DFT results

Crystal & Space group & Theory & Volume of the conventional unit cell (hexagonal axes) [Å³] & Number of formula units Z \\
\hline
rhombohedral HgISr & R3̄m, No. 166 & DFT (r2SCAN) & 705.4 & 6 \\